When Ti3FeRh2 [Cmmm] is calculated with r²SCAN, the unscreened free-carrier plasma energy ħω_p is 4.45 eV, the lowest unscreened intraband plasma energy over electric-field directions is 3.88 eV, the lowest plasmon energy is 12.31 eV, the αs (opaque sample) is 43 %, the VLT (10 nm film) is 22 % and the bandwidth of hyperbolic dispersion is 0.00 eV.